{"compound": "TiRu4Al3", "space_group": "I4/mmm", "method": "N12", "unit cell volume (16 atoms) [Å³]": 214.2}
{"compound": "LaRh5P3", "space_group": "Cmcm", "method": "DFT (r2SCAN)", "unit-cell volume (36 atoms) [Å³]": 570.6}
{"compound": "TaRu5Al4", "space_group": "P4/mmm", "method": "AM05", "unit-cell volume (10 atoms) [Å³]": 136.8}
{"compound": "GaAlAsSb", "space_group": "R3m, No. 160", "method": "DFT (PBE)", "volume of the unit cell (hexagonal axes) [Å³]": 320.7, "number of atoms in the cell": 12}
{"compound": "VO", "space_group": "P3m1", "method": "r2SCAN+U", "conventional cell volume [Å³]": 181.6, "number of formula units Z": 9, "volume per atom [Å³]": 10.09}
{"compound": "Ge₂Te₃", "space_group": "R-3m, No. 166", "method": "r2SCAN+rVV10", "conventional cell volume (hexagonal axes, 15 atoms) [Å³]": 416.7}
{"compound": "La₂S₂Te", "space_group": "I4/mmm, No. 139", "method": "PET-OMAD-S (machine-learned potential)", "conventional cell volume (10 atoms) [Å³]": 294.0, "volume per atom [Å³]": 29.40}
{"compound": "Pb₇S₃Se₃Te", "space_group": "R3m, No. 160", "method": "SevenNet-0 (machine-learned potential)", "unit cell volume (hexagonal axes, 42 atoms) [Å³]": 1238}
{"compound": "Cu₃Ir₃S₈", "space_group": "R-3m, No. 166", "method": "DFT (r2SCAN)", "cell volume V (hexagonal axes, 42 atoms) [Å³]": 712.7}
{"compound": "CaAl2ZrO6", "space_group": "R3", "method": "GAM", "unit cell volume (hexagonal axes) [Å³]": 317.4, "number of formula units Z": 3, "volume per atom [Å³]": 10.58}
{"compound": "MgZnO₂", "space_group": "P3m1, No. 156", "method": "PET-OMAD-S+D3(BJ) (machine-learned potential)", "unit cell volume [Å³]": 46.47, "number of formula units Z": 1, "volume per atom [Å³]": 11.62}
{"compound": "Mn₂Ru₄SbAs", "space_group": "P4/mmm, No. 123", "method": "DFT (PBEsol)", "unit cell volume [Å³]": 111.4, "number of atoms in the cell": 8, "volume per atom [Å³]": 13.92}
{"compound": "YNi₂In", "space_group": "P6₃/mmc, No. 194", "method": "MACE-MPA-0 (machine-learned potential)", "cell volume V [Å³]": 146.4, "number of formula units Z": 2}
{"compound": "Cs₃Ce₂ThTe₆", "space_group": "C2/m, No. 12", "method": "r2SCAN+rVV10", "cell volume V [Å³]": 997.2, "number of formula units Z": 2}
{"compound": "Tm₃Mg₂Pd₃", "space_group": "P6₃/mcm, No. 193", "method": "DFT (r2SCAN)", "volume of the unit cell [Å³]": 331.0, "number of atoms in the cell": 16}
{"compound": "CsPbVSe₄", "space_group": "P2₁2₁2₁, No. 19", "method": "r2SCAN+rVV10", "unit cell volume [Å³]": 898.5, "number of atoms in the cell": 28, "volume per atom [Å³]": 32.09}
{"compound": "Nb₂Rh", "space_group": "I4/mcm, No. 140", "method": "BEEF-vdW", "unit cell volume [Å³]": 208.4, "number of atoms in the cell": 12, "volume per atom [Å³]": 17.37}
{"compound": "Y₃AuZn₂", "space_group": "P-3m1, No. 164", "method": "PET-OMAD-S (machine-learned potential)", "unit cell volume (Z = 1) [Å³]": 132.1}
{"compound": "Y₂RhHg", "space_group": "Fm-3m, No. 225", "method": "DFT (PBEsol)", "unit-cell volume [Å³]": 350.2, "number of formula units Z": 4}
{"compound": "GeSi₂N₄", "space_group": "Cc, No. 9", "method": "DFT (PBEsol)", "volume of the unit cell (28 atoms) [Å³]": 284.2}
{"compound": "Cu₃AsTe₄", "space_group": "Pmn2₁, No. 31", "method": "DFT (r2SCAN)", "volume of the conventional unit cell [Å³]": 422.7, "number of atoms in the cell": 16}
{"compound": "Pd4Pt5", "space_group": "I4/mmm", "method": "DFT (r2SCAN)", "volume of the conventional unit cell (18 atoms) [Å³]": 271.5, "volume per atom [Å³]": 15.08}
{"compound": "TaSbI", "space_group": "P3m1, No. 156", "method": "DFT-LDA", "unit cell volume (Z = 1) [Å³]": 75.36, "volume per atom [Å³]": 25.12}
{"compound": "RbKSe₅", "space_group": "Cm, No. 8", "method": "vdW-DF-C09", "unit-cell volume [Å³]": 406.8, "number of formula units Z": 2, "volume per atom [Å³]": 29.06}